Task: estimate the r2SCAN result for Ca5Ag3 (I4/mcm) (remark: has imaginary modes).
Answer: minimum phonon frequency (negative if imaginary) -13 1/cm and high-frequency edge of the phonon DOS 192 1/cm

Task: estimate the r2SCAN result for La2SnO2 (I4/mmm, No. 139) (remark: has imaginary modes).
Answer: minimum phonon frequency (negative if imaginary) -78 1/cm

Q: What does r2SCAN+rVV10 give for InTe2 (C2/m, No. 12) (remark: has imaginary modes)?
A: The minimum phonon frequency (negative if imaginary) is -26 1/cm.

Q: What does r2SCAN give for Ce3Ni6Si2 (Im-3m) (remark: has imaginary modes)?
A: The minimum phonon frequency (negative if imaginary) is -21 1/cm and the high-frequency edge of the phonon DOS is 329 1/cm.

Task: estimate the r2SCAN+U result for Pb2CoWO6 (C2/m, No. 12) (remark: has imaginary modes).
Answer: minimum phonon frequency (negative if imaginary) -38 1/cm and high-frequency edge of the phonon DOS 813 1/cm

Q: What does r2SCAN give for Ba6Ir5O16 (Cmce, No. 64) (remark: has imaginary modes)?
A: The minimum phonon frequency (negative if imaginary) is -34 1/cm.

Q: What does r2SCAN give for Ba2Gd2O5 (P4mm, No. 99) (remark: has imaginary modes)?
A: The minimum phonon frequency (negative if imaginary) is -107 1/cm, the high-frequency edge of the phonon DOS is 712 1/cm and the highest Γ-point LO phonon wavenumber is 692 1/cm.

Q: What does r2SCAN give for Li3NbO4 (I4/mmm, No. 139) (remark: has imaginary modes)?
A: The minimum phonon frequency (negative if imaginary) is -152 1/cm, the high-frequency edge of the phonon DOS is 831 1/cm and the highest Γ-point LO phonon wavenumber is 831 1/cm.

Task: estimate the r2SCAN+rVV10 result for Mn(O2)F4 (P-1, No. 2) (remark: has imaginary modes).
Answer: minimum phonon frequency (negative if imaginary) -333 1/cm

Task: estimate the r2SCAN+rVV10 result for C10H8AgN3O2 (P2/c, No. 13) (remark: has imaginary modes).
Answer: minimum phonon frequency (negative if imaginary) -46 1/cm and high-frequency edge of the phonon DOS 3184 1/cm

Q: What does r2SCAN give for BaSr2In2O6 (I4mm, No. 107) (remark: has imaginary modes)?
A: The minimum phonon frequency (negative if imaginary) is -95 1/cm, the high-frequency edge of the phonon DOS is 699 1/cm and the highest Γ-point LO phonon wavenumber is 660 1/cm.

Task: estimate the r2SCAN result for MgZr(SO4)3 (R3c) (remark: has imaginary modes).
Answer: minimum phonon frequency (negative if imaginary) -26 1/cm and high-frequency edge of the phonon DOS 1378 1/cm